Q: What does r2SCAN meta-GGA give for MgZn3SSe3 [P3m1]?
A: The unit-cell volume is 181.4 Å³ and the number of formula units Z is 1.

Task: estimate the r2SCAN meta-GGA result for Y4InN5 [P3m1].
Answer: unit-cell volume 1184 Å³, number of atoms in the cell 80 and volume per atom 14.80 Å³

Q: What does MACE-MPA-0 (machine-learned potential) give for IrNiGe [Amm2]?
A: The unit-cell volume is 244.5 Å³ and the number of atoms in the cell is 18.

Task: estimate the HSE06 hybrid DFT result for Sr2CeO4 [Pbam].
Answer: unit-cell volume (14 atoms) 227.1 Å³

Task: estimate the PET-OMat-S+D3(BJ) (machine-learned potential) result for HgN4H8Cl2 [C2/m].
Answer: unit-cell volume 314.6 Å³, number of atoms in the cell 30 and volume per atom 10.49 Å³

Task: estimate the r²SCAN+D3(BJ) result for C9H9ClN2O2 [P-1].
Answer: unit-cell volume 442.8 Å³, number of atoms in the cell 46 and volume per atom 9.626 Å³

Q: What does WC give for PtCuSb2 [P-3m1]?
A: The unit-cell volume (Z = 1) is 80.86 Å³ and the volume per atom is 20.22 Å³.

Task: estimate the r2SCAN meta-GGA result for ZrPd8Zn2 [C2/m].
Answer: unit-cell volume (22 atoms) 332.4 Å³

Q: What does r2SCAN meta-GGA give for tetragonal Sr8Fe8O23?
A: The unit-cell volume (Z = 2) is 907.9 Å³ and the volume per atom is 11.64 Å³.

Q: What does r2SCAN meta-GGA give for Rb2AgCl7 [C2/m]?
A: The unit-cell volume (20 atoms) is 607.5 Å³.

Task: estimate the SevenNet-l3i5 (machine-learned potential) result for SrNbO3 [Imma].
Answer: unit-cell volume (20 atoms) 271.6 Å³ and volume per atom 13.58 Å³

Task: estimate the rVV10 result for CS14 [R-3m].
Answer: unit-cell volume (hexagonal axes, 45 atoms) 1143 Å³ and volume per atom 25.40 Å³

Q: What does PET-OMat-S+D3(BJ) (machine-learned potential) give for zinc-blende InP [F-43m]?
A: The unit-cell volume is 204.6 Å³ and the number of atoms in the cell is 8.

Q: What does r²SCAN+rVV10 give for BiScO3 [R3c]?
A: The unit-cell volume (hexagonal axes, Z = 6) is 406.2 Å³.

Task: estimate the r2SCAN meta-GGA result for Rb2SnO3 [Cmcm].
Answer: unit-cell volume 459.6 Å³ and number of atoms in the cell 24

Q: What does r²SCAN+D3(BJ)-ATM give for Ba3HfZr2O9 [P-3m1]?
A: The unit-cell volume (15 atoms) is 220.3 Å³.

Q: What does r²SCAN+rVV10 give for SrGeO3 [Pm-3m]?
A: The unit-cell volume is 54.55 Å³ and the number of atoms in the cell is 5.

Task: estimate the DFT (PBEsol) result for GaAlN2 [P4/mmm].
Answer: unit-cell volume 35.55 Å³ and number of formula units Z 1

Task: estimate the r2SCAN meta-GGA result for Ti2NbC2N [Immm].
Answer: unit-cell volume 123.8 Å³ and number of atoms in the cell 12

Task: estimate the DFT (PBEsol) result for SnGe6Si [P3m1].
Answer: unit-cell volume 190.4 Å³ and number of atoms in the cell 8

Task: estimate the r²SCAN+rVV10 result for Rb3Mg3H2Br7 [Cmcm].
Answer: unit-cell volume 1704 Å³, number of atoms in the cell 60 and volume per atom 28.40 Å³

Task: estimate the r2SCAN meta-GGA result for TaFe4Al2 [R-3m].
Answer: unit-cell volume (hexagonal axes, 21 atoms) 273.0 Å³

Q: What does r²SCAN+SOC give for CaRuCoAs2 [I-4m2]?
A: The unit-cell volume (10 atoms) is 176.9 Å³.

Task: estimate the DFT (PBE) result for CsPt2Bi2 [I4/mmm].
Answer: unit-cell volume 327.6 Å³ and number of formula units Z 2

Q: What does HSE06 hybrid DFT give for Sr2CuInO3S [P4/nmm]?
A: The unit-cell volume (16 atoms) is 261.3 Å³.

Q: What does GFN1-xTB (tight binding) give for HfSi3C4 [P3m1]?
A: The unit-cell volume is 201.4 Å³ and the number of atoms in the cell is 16.

Task: estimate the DFT (PBEsol) result for Cs3LaIn2S6 [Cm].
Answer: unit-cell volume 669.7 Å³ and number of atoms in the cell 24

Task: estimate the r2SCAN meta-GGA result for SrPtO3 [P6_3mc].
Answer: unit-cell volume (10 atoms) 145.1 Å³

Task: estimate the PET-MAD-S 1.6 (machine-learned potential) result for Zr2TaC2N [I4/mmm].
Answer: unit-cell volume 146.1 Å³ and number of atoms in the cell 12

Q: What does DFT (PBEsol) give for ScZrCu2 [Pm]?
A: The unit-cell volume is 67.33 Å³ and the number of formula units Z is 1.

Task: estimate the DFT (PBEsol) result for L12 ScAl3.
Answer: unit-cell volume 67.56 Å³ and number of atoms in the cell 4

Task: estimate the MACE-MPA-0 (machine-learned potential) result for BaRh2Sn [R-3m].
Answer: unit-cell volume (hexagonal axes, 12 atoms) 312.6 Å³ and volume per atom 26.05 Å³